Y4ScS5 (I4/mmm) by r2SCAN => mean Bader charge (Y) 1.73 e, mean Bader charge (Sc) 1.61 e, mean Bader charge (S) -1.71 e
La3MgPd12 (P4/mmm) by r2SCAN => mean Bader charge (La) 1.47 e, mean Bader charge (Mg) 1.61 e, mean Bader charge (Pd) -0.50 e
C2H8NBr (P21/m) by r2SCAN+rVV10 => mean Bader charge (C) 0.13 e, mean Bader charge (H) 0.20 e, mean Bader charge (N) -1.14 e, mean Bader charge (Br) -0.74 e
Ba7O21Ta4Ti2 (R-3m) by r2SCAN => mean Bader charge (Ba) 1.60 e, mean Bader charge (Ti) 2.30 e, mean Bader charge (Ta) 2.91 e, mean Bader charge (O) -1.31 e
Al5Ga12Zn2 (C2/m) by r2SCAN => mean Bader charge (Zn) 0.03 e, mean Bader charge (Ga) -0.27 e, mean Bader charge (Al) 0.64 e
In2Mg5NiPd2 (P4/mbm) by r2SCAN => mean Bader charge (Mg) 1.51 e, mean Bader charge (Ni) -2.63 e, mean Bader charge (Pd) -2.00 e, mean Bader charge (In) -0.47 e
La8Au2In (C2/m) by r2SCAN => mean Bader charge (La) 0.74 e, mean Bader charge (Au) -2.08 e, mean Bader charge (In) -1.74 e
CsKPbO3 (Cmcm) by r2SCAN => mean Bader charge (Cs) 0.85 e, mean Bader charge (K) 0.84 e, mean Bader charge (Pb) 1.94 e, mean Bader charge (O) -1.21 e
Sc3Rh4 (R-3) by r2SCAN => mean Bader charge (Sc) 1.57 e, mean Bader charge (Rh) -1.18 e
Ca3HoSb3 (Cc) by r2SCAN+rVV10 => mean Bader charge (Ca) 1.38 e, mean Bader charge (Ho) 1.61 e, mean Bader charge (Sb) -1.92 e
Y2PtTe (R-3m) by r2SCAN+rVV10 => mean Bader charge (Y) 1.76 e, mean Bader charge (Pt) -2.14 e, mean Bader charge (Te) -1.39 e
Li3Te8Y3Zr (R-3m) by r2SCAN+rVV10 => mean Bader charge (Li) 0.90 e, mean Bader charge (Y) 1.85 e, mean Bader charge (Zr) 1.86 e, mean Bader charge (Te) -1.27 e